r2SCAN+rVV10 gives the (001) facet of HfWSe$_{4}$Cl$_{2}$ (space group C2) an E$_{surf}$ of 0.1 J m⁻².